Within r²SCAN, MgZnGeS<sub>4</sub> in I-4, #82 ([110] axis strained uniaxially by -2.4%) is found to have a volume per atom of 21.5 Å³ per atom. Within HSE06, SrZnSbF in P4/nmm, #129 is found to have a computed smallest direct band-gap energy E<sub>g</sub>,dir of 0.56 eV, a computed energy gap including spin-orbit interaction of 0.33 eV and a computed direct band gap with SOC of 0.33 eV.